Computed values

r2SCAN gives U2Ni3PtSi4 (space group P-4m2) a hull distance of 2 meV atom⁻¹, an atomisation energy per atom of 5.69 eV/atom, a density of states at the Fermi energy of 0.65 per eV per atom, a Sommerfeld parameter γ from the bare DOS at EF of 15.2 mJ/(mol K²), a ρ of 10.31 g/cm^3 and a formation energy with SOC of -0.775 eV/atom.
r2SCAN+rVV10 gives Sr6BiSe4 (space group Cmcm, No. 63) a hull distance of 44 meV atom⁻¹, an atomisation energy per atom of 4.23 eV/atom, a density of states at the Fermi energy of 0.03 per eV per atom, a Sommerfeld parameter γ from the bare DOS at EF of 0.7 mJ/(mol K²), a ρ of 4.76 g/cm^3 and a formation energy with SOC of -1.952 eV/atom.
r2SCAN predicts that BaSrZn4 (space group Imm2) has a hull distance of 25 meV atom⁻¹, an atomisation energy per atom of 1.83 eV/atom, a density of states at the Fermi energy of 0.52 per eV per atom, a Sommerfeld parameter γ from the bare DOS at EF of 7.32 mJ/(mol K²) and a ρ of 5.46 g/cm^3.
r2SCAN+rVV10 gives IrBi4Br2 (space group C2/m, No. 12) a hull distance of 56 meV atom⁻¹, an atomisation energy per atom of 3.26 eV/atom, a density of states at the Fermi energy of 0.07 per eV per atom, a Sommerfeld parameter γ from the bare DOS at EF of 1.12 mJ/(mol K²), a ρ of 8.96 g/cm^3 and a formation energy with SOC of -0.252 eV/atom.
r2SCAN predicts that Ca2Ni12Ge7 (space group P-6, No. 174) has a hull distance of 12 meV atom⁻¹, an atomisation energy per atom of 4.54 eV/atom, a density of states at the Fermi energy of 0.65 per eV per atom, a Sommerfeld parameter γ from the bare DOS at EF of 32.1 mJ/(mol K²) and a ρ of 7.55 g/cm^3.
r2SCAN gives TaNb2Mo (space group I4/mmm, No. 139) a hull distance of 21 meV atom⁻¹, an atomisation energy per atom of 6.69 eV/atom, a density of states at the Fermi energy of 1.07 per eV per atom, a Sommerfeld parameter γ from the bare DOS at EF of 10.12 mJ/(mol K²), a ρ of 11.09 g/cm^3 and a formation energy with SOC of -0.083 eV/atom.
r2SCAN+U gives NiSiO3 (space group C2/c, No. 15) a Cv(50 K) of 9.0 J/(mol K), a Cv(100 K) of 30.0 J/(mol K), a Cv(200 K) of 63.0 J/(mol K), a Cv(298 K) of 83.0 J/(mol K), a Cv(600 K) of 109.0 J/(mol K) and a Cv(1000 K) of 118.5 J/(mol K).
r2SCAN+rVV10 predicts that amorphous hafnium aluminum silicon oxynitride (Hf0.9Al0.05Si0.05O0.79N0.79) (remark: a learned potential made the glass) has a phonon contribution to the entropy at 300 K of 2.41 k_B per atom and a zero-point vibrational energy (ZPVE) of 70.6 meV atom⁻¹.
PBEsol+DMFT gives NiIr3Co4 (space group C222, No. 21) an electronic heat capacity coefficient of 63.936 mJ/(mol K²).
r2SCAN predicts that Rb3NaCa2F9 (space group P-3m1, No. 164) has a hull distance of 59 meV atom⁻¹, an atomisation energy per atom of 4.25 eV/atom, a density of states at the Fermi energy of 0.84 per eV per atom, a Sommerfeld parameter γ from the bare DOS at EF of 29.6 mJ/(mol K²) and a ρ of 3.36 g/cm^3.
r2SCAN gives Th6AsP2S3 (space group C2/m, No. 12) a hull distance of 6 meV atom⁻¹, an atomisation energy per atom of 6.39 eV/atom, a density of states at the Fermi energy of 0.55 per eV per atom, a Sommerfeld parameter γ from the bare DOS at EF of 15.5 mJ/(mol K²), a ρ of 9.11 g/cm^3 and a formation energy with SOC of -1.871 eV/atom.
r2SCAN+rVV10 predicts that CoTeSe2 (space group P21/m) has a vib. entropy (50 K) of 24.8 J/(mol K), a vib. entropy (100 K) of 60.0 J/(mol K), a vib. entropy (200 K) of 115.2 J/(mol K), a vib. entropy (298 K) of 152.0 J/(mol K), a vib. entropy (600 K) of 220.0 J/(mol K) and a vib. entropy (1000 K) of 270.4 J/(mol K).
r2SCAN predicts that Ti5CoSn3 (space group P6_3/mcm, No. 193) has a hull distance of 10 meV atom⁻¹, an atomisation energy per atom of 4.60 eV/atom, a density of states at the Fermi energy of 0.79 per eV per atom, a Sommerfeld parameter γ from the bare DOS at EF of 16.74 mJ/(mol K²), a ρ of 6.83 g/cm^3 and a formation energy with SOC of -0.387 eV/atom.
r2SCAN gives Ca6Mg2N (space group Fm-3m) a wavenumber of the lowest-lying optical phonon at the Brillouin zone centre (negative if imaginary) of 50.40 cm-1, an αV/3 (300 K) of 16.41 ppm/°C, an overall Grueneisen parameter (T = 300 K) of 1.080, a constant-pressure heat capacity (Cp) at 300 K of 219.42 J/(mol K) and a S(298.15 K) of 307.08 J/(mol K).
r2SCAN+rVV10 gives SrCa5Te6 (space group C2/m, No. 12) a Cv(50 K) of 131 J/(mol K), a Cv(100 K) of 230 J/(mol K), a Cv(200 K) of 278 J/(mol K), a Cv(298 K) of 289 J/(mol K), a Cv(600 K) of 296 J/(mol K) and a Cv(1000 K) of 299 J/(mol K).
r2SCAN+rVV10 predicts that ZrTiBi4 (space group I422, No. 97) has a hull distance of 17 meV atom⁻¹, an atomisation energy per atom of 3.79 eV/atom, a density of states at the Fermi energy of 0.32 per eV per atom, a Sommerfeld parameter γ from the bare DOS at EF of 4.50 mJ/(mol K²), a ρ of 10.73 g/cm^3 and a formation energy with SOC of -0.238 eV/atom.
r2SCAN predicts that Ba2InZrO6 (space group P4/mmm) has a hull distance of 68 meV atom⁻¹, an atomisation energy per atom of 5.72 eV/atom, a density of states at the Fermi energy of 0.48 per eV per atom, a Sommerfeld parameter γ from the bare DOS at EF of 11.4 mJ/(mol K²) and a ρ of 6.38 g/cm^3.
r2SCAN+rVV10 predicts that Sr4PdAu (space group C2/c) has a hull distance of 69 meV atom⁻¹, an atomisation energy per atom of 3.10 eV/atom, a density of states at the Fermi energy of 0.69 per eV per atom, a Sommerfeld parameter γ from the bare DOS at EF of 9.78 mJ/(mol K²), a ρ of 4.58 g/cm^3 and a formation energy with SOC of -0.425 eV/atom.
r2SCAN predicts that LuY7O12 (space group I2_12_12_1, No. 24) has a vib. entropy (50 K) of 20 J/(mol K), a vib. entropy (100 K) of 88 J/(mol K), a vib. entropy (200 K) of 254 J/(mol K), a vib. entropy (298 K) of 400 J/(mol K), a vib. entropy (600 K) of 710 J/(mol K) and a vib. entropy (1000 K) of 956 J/(mol K).
r2SCAN+rVV10 gives amorphous silicon aluminum zirconium boron oxynitride (Si0.42Al0.23Zr0.23B0.12O0.838N0.658) (remark: a learned potential made the glass) a phonon contribution to the entropy at 300 K of 1.62 k_B per atom and a zero-point vibrational energy (ZPVE) of 98.3 meV atom⁻¹.
r2SCAN gives Rb2SrV4O12 (space group P4/nbm, No. 125) a Cv(50 K) of 108 J/(mol K), a Cv(100 K) of 201 J/(mol K), a Cv(200 K) of 304 J/(mol K), a Cv(298 K) of 359 J/(mol K), a Cv(600 K) of 431 J/(mol K) and a Cv(1000 K) of 456 J/(mol K).
r2SCAN gives YScSi2O7 (space group C2) a Cv(50 K) of 20 J/(mol K), a Cv(100 K) of 66 J/(mol K), a Cv(200 K) of 140 J/(mol K), a Cv(298 K) of 184 J/(mol K), a Cv(600 K) of 241 J/(mol K) and a Cv(1000 K) of 261 J/(mol K).
r2SCAN gives YInTeO6 (space group P-31c) a Cv(50 K) of 25.2 J/(mol K), a Cv(100 K) of 66.6 J/(mol K), a Cv(200 K) of 131.4 J/(mol K), a Cv(298 K) of 168.3 J/(mol K), a Cv(600 K) of 207.0 J/(mol K) and a Cv(1000 K) of 217.8 J/(mol K).
PBEsol+DMFT predicts that Y2CoIr2Rh (space group C2/m, No. 12) has an electronic heat capacity coefficient of 12.612 mJ/(mol K²).
PBEsol+DMFT gives Cr3S4 (space group R-3, No. 148) (at 2 GPa) an electronic heat capacity coefficient of 14.385 mJ/(mol K²).
r2SCAN predicts that Fr2NaCaF6 (space group Fm-3m, No. 225) has a hull distance of 65 meV atom⁻¹, a density of states at the Fermi energy of 1.23 per eV per atom, a Sommerfeld parameter γ from the bare DOS at EF of 28.9 mJ/(mol K²), a ρ of 5.54 g/cm^3 and a formation energy with SOC of -2.992 eV/atom.
PBEsol+DMFT gives Hf3V4N7 (space group C2/m, No. 12) an electronic heat capacity coefficient of 13.80 mJ/(mol K²).
r2SCAN predicts that TiNb2Zn (space group P4/mmm) has a hull distance of 62 meV atom⁻¹, an atomisation energy per atom of 4.82 eV/atom, a density of states at the Fermi energy of 0.84 per eV per atom, a Sommerfeld parameter γ from the bare DOS at EF of 7.92 mJ/(mol K²) and a ρ of 7.47 g/cm^3.
PBEsol+DMFT predicts that Ca2Ni4B4ON (space group Cmmm, No. 65) has an electronic heat capacity coefficient of 11.81 mJ/(mol K²).
PET-MAD, harmonic, at constant volume, on a structure that the potential relaxed and DFT didn't predicts that PtIrBr7 (space group P2_1/c, No. 14) has a harmonic heat capacity at 298 K by a learned potential of 215.1 J/(mol K).
PBEsol+DMFT gives RhPdIn2 (space group P4/mmm, No. 123) (P4/mmm-type order, 33% pairs of dissimilar atoms) an electronic heat capacity coefficient of 5.684 mJ/(mol K²).
r2SCAN predicts that LaIr6Ge6 (space group P6/mmm, No. 191) has a hull distance of 203 meV atom⁻¹, an atomisation energy per atom of 5.72 eV/atom, a density of states at the Fermi energy of 0.24 per eV per atom, a Sommerfeld parameter γ from the bare DOS at EF of 7.4 mJ/(mol K²), a ρ of 13.47 g/cm^3 and a formation energy with SOC of -0.310 eV/atom.